Computed values

r²SCAN+rVV10 predicts that amorphous Ta56W25Ge19 oxide (remark: a learned potential made the glass) has a phonon entropy at 300 K of 2.43 k_B per atom and a zero-point energy of 74.3 meV atom⁻¹. r²SCAN, harmonic, at constant volume predicts that TiMoN₂ (space group P6₃/mmc, no. 194) has a harmonic heat capacity at 298 K by r2SCAN of 80.0 J/(mol K). DFT-r2SCAN gives BaSrAuGe₂Si (space group Fmmm, no. 69) an energy above the convex hull of 8 meV atom⁻¹, a cohesive energy (E_coh) of 3.99 eV/atom, an electronic DOS g(E_F) of 0.15 per eV per atom, a bare Sommerfeld coefficient of 2.10 mJ/(mol K²), a density ρ of 6.35 g/cc and a ΔH_f (incl. SOC) of -0.718 eV/atom. r²SCAN+U gives NiGa₂TeO₆ (space group C2/c, no. 15) a vibrational contribution to the entropy at 50 K of 12 J/(mol K), a vibrational contribution to the entropy at 100 K of 47 J/(mol K), a vibrational contribution to the entropy at 200 K of 127 J/(mol K), a vibrational contribution to the entropy at 298 K of 195 J/(mol K), a vibrational contribution to the entropy at 600 K of 345 J/(mol K) and a vibrational contribution to the entropy at 1000 K of 466 J/(mol K). PET-MAD, harmonic, on a structure that the potential relaxed and DFT didn't gives BaHgGe₂O₆ (space group P-1, no. 2) a MLIP ratio of the top to the bottom of the first phonon gap (1 if gapless) of 1.02, a ZPE (MLIP) of 63.8 meV atom⁻¹ and a vibrational entropy at 298 K from a machine-learning potential of 241 J/(mol K). DFT-r2SCAN predicts that Ru₃Ti₂Al (space group P-3m1, no. 164) has an average linear thermal expansion coefficient at 300 K of 6.662 ×10⁻⁶ K⁻¹, a mean Gruneisen parameter ⟨γ⟩ (300 K) of 1.703, a C_p at 300 K of 138.00 J/(mol K) and a S(298.15 K) of 153.54 J/(mol K). DFT-r2SCAN gives Sc₂Ru₃Al (space group P6₃/mmc, no. 194) an energy above the convex hull of 77 meV atom⁻¹, a cohesive energy (E_coh) of 5.62 eV/atom, an electronic DOS g(E_F) of 0.65 per eV per atom, a bare Sommerfeld coefficient of 9.24 mJ/(mol K²) and a density ρ of 7.10 g/cc. DFT-r2SCAN predicts that LaPd₃Au₉ (space group C2/m, no. 12) has an energy above the convex hull of 19 meV atom⁻¹, a cohesive energy (E_coh) of 3.95 eV/atom, an electronic DOS g(E_F) of 0.30 per eV per atom, a bare Sommerfeld coefficient of 9.4 mJ/(mol K²), a density ρ of 15.3 g/cc and a ΔH_f (incl. SOC) of -0.331 eV/atom. PBEsol+DMFT gives ordered Zr₀.₅Ti₀.₅AgCuIn (space group P-4m2, no. 115) (constrained to the ZrTiPd₂Cu₂In₂ lattice) a Sommerfeld coefficient γ of 4.956 mJ/(mol K²). r²SCAN+rVV10 predicts that BaLaGa (space group P4/nmm, no. 129) has an energy above the convex hull of 63 meV atom⁻¹, a cohesive energy (E_coh) of 3.56 eV/atom, an electronic DOS g(E_F) of 0.82 per eV per atom, a bare Sommerfeld coefficient of 5.82 mJ/(mol K²) and a density ρ of 5.31 g/cc. DFT-r2SCAN gives Cu₂TiSe₃ (space group C2/m, no. 12) a vibrational contribution to the entropy at 50 K of 22.8 J/(mol K), a vibrational contribution to the entropy at 100 K of 72.0 J/(mol K), a vibrational contribution to the entropy at 200 K of 153.0 J/(mol K), a vibrational contribution to the entropy at 298 K of 207.6 J/(mol K), a vibrational contribution to the entropy at 600 K of 309.0 J/(mol K) and a vibrational contribution to the entropy at 1000 K of 385.2 J/(mol K). DFT-r2SCAN predicts that Na3CrPu3S8 (space group R-3m) has an energy above the convex hull of 25 meV atom⁻¹, a cohesive energy (E_coh) of 4.39 eV/atom, an electronic DOS g(E_F) of 0.52 per eV per atom, a bare Sommerfeld coefficient of 18.3 mJ/(mol K²), a density ρ of 5.16 g/cc and a ΔH_f (incl. SOC) of -1.714 eV/atom. DFT-r2SCAN gives SrCr₂As₂ (space group I4/mmm, no. 139) an energy above the convex hull of 0.0 meV atom⁻¹, a cohesive energy (E_coh) of 3.61 eV/atom, an electronic DOS g(E_F) of 0.51 per eV per atom, a bare Sommerfeld coefficient of 6.00 mJ/(mol K²) and a density ρ of 5.43 g/cc. r²SCAN+U gives SrNi₄O₈ (space group R-3m, no. 166) a vibrational contribution to the entropy at 50 K of 12 J/(mol K), a vibrational contribution to the entropy at 100 K of 42 J/(mol K), a vibrational contribution to the entropy at 200 K of 120 J/(mol K), a vibrational contribution to the entropy at 298 K of 199 J/(mol K), a vibrational contribution to the entropy at 600 K of 385 J/(mol K) and a vibrational contribution to the entropy at 1000 K of 541 J/(mol K). r²SCAN, harmonic gives CeGeO₄ (space group I4₁/amd, no. 141) an upper-to-lower edge frequency ratio of the lowest phonon band gap (r2SCAN, 1 if no gap) of 1.35, a DFT-r2SCAN zero point energy of 65.2 meV atom⁻¹ and a vib. entropy (298 K, r2SCAN) of 125.4 J/(mol K). r²SCAN+rVV10 gives amorphous Zr63Si29Y8 oxide (remark: a learned potential made the glass) a phonon entropy at 300 K of 2.10 k_B per atom and a zero-point energy of 78.3 meV atom⁻¹. DFT-r2SCAN gives Ca₃Cu₂Ga₃ (space group Cmcm, no. 63) an energy above the convex hull of 20 meV atom⁻¹, a cohesive energy (E_coh) of 3.22 eV/atom, an electronic DOS g(E_F) of 0.56 per eV per atom, a bare Sommerfeld coefficient of 10.64 mJ/(mol K²) and a density ρ of 4.52 g/cc. PBEsol+DMFT gives CuNbSe₃ (space group R-3, no. 148) a Sommerfeld coefficient γ of 3.775 mJ/(mol K²). PET-OMAD-S (machine-learned potential) gives Ti₃InN (space group Pm-3m, no. 221) an average linear thermal expansion coefficient at 300 K of 9.225 ×10⁻⁶ K⁻¹, a mean Gruneisen parameter ⟨γ⟩ (300 K) of 1.627, a C_p at 300 K of 109.00 J/(mol K) and a S(298.15 K) of 131.10 J/(mol K). PBEsol+DMFT gives Cd2CoSn (space group P63/mmc) a Sommerfeld coefficient γ of 4.220 mJ/(mol K²). PBEsol+DMFT predicts that ordered Mn₃Si₀.₅Ge₀.₅C (space group I-42m, no. 121) has a Sommerfeld coefficient γ of 96.65 mJ/(mol K²). DFT-r2SCAN gives Ca3Zn3Ga (space group C2/m) an energy above the convex hull of 25 meV atom⁻¹, a cohesive energy (E_coh) of 2.27 eV/atom, an electronic DOS g(E_F) of 0.57 per eV per atom, a bare Sommerfeld coefficient of 9.38 mJ/(mol K²) and a density ρ of 3.84 g/cc. DFT-r2SCAN predicts that ScCu2 (space group I4/mmm) has a constant-volume heat capacity (Cv, 50 K) of 21.9 J/(mol K), a constant-volume heat capacity (Cv, 100 K) of 48.3 J/(mol K), a constant-volume heat capacity (Cv, 200 K) of 66.0 J/(mol K), a constant-volume heat capacity (Cv, 298 K) of 70.5 J/(mol K), a constant-volume heat capacity (Cv, 600 K) of 73.8 J/(mol K) and a constant-volume heat capacity (Cv, 1000 K) of 74.4 J/(mol K). r²SCAN+U predicts that Sr2CrReO6 (space group Fm-3m) has an energy above the convex hull of 0.0 meV atom⁻¹, an electronic DOS g(E_F) of 0.26 per eV per atom, a bare Sommerfeld coefficient of 6.1 mJ/(mol K²), a density ρ of 7.08 g/cc and a ΔH_f (incl. SOC) of -2.647 eV/atom.